Simulation summary

TiCu3 [Pm-3m] by HSE12s (remark: doubtful; without LO-TO splitting) => highest Γ-point phonon frequency 236 1/cm
Cs2La2ZnCdSe6 [Amm2], on the lattice of Cs2La2ZnCdTe6 by DFT (r2SCAN) (remark: without LO-TO splitting) => highest Γ-point phonon frequency 221 1/cm
Hf5Ir [C2/m] by DFT (PBEsol) (remark: without LO-TO splitting) => highest Γ-point phonon frequency 156 1/cm
Ti2Ni3 [C2/m] by SevenNet-l3i5 (machine-learned potential) (remark: without LO-TO splitting) => highest Γ-point phonon frequency 290 1/cm